DFT results

Cd6S2Se3Te (Pm, No. 6), -0.8% [001] uniaxial strain
functional: PBEsol+D3
electron effective mass m*: 0.07 m₀

Al3Ga2P3As2 (R3m, No. 160)
functional: optB88-vdW
electron effective mass m*: 0.37 m₀

In2LiAgSe4 (I-4, No. 82)
functional: PBEsol+D3
electron effective mass m*: 0.11 m₀

C20H12Cl2N4O4 (Cc, No. 9)
functional: MVS
remark: doubtful
electron effective mass m*: 8.28 m₀

Au2SrTe2 (I41/amd, No. 141)
functional: r²SCAN+rVV10
electron effective mass m*: 0.30 m₀

ZnLiSH (R-3m, No. 166)
functional: r²SCAN+D3(BJ)-ATM+SOC
electron effective mass m*: 0.73 m₀

PbHg2SSe2 (P3m1, No. 156)
functional: hybrid DFT (HSE06)
electron effective mass m*: 0.13 m₀

CdBeSSe (Pmm2, No. 25)
functional: LDA (VWN)
electron effective mass m*: 0.17 m₀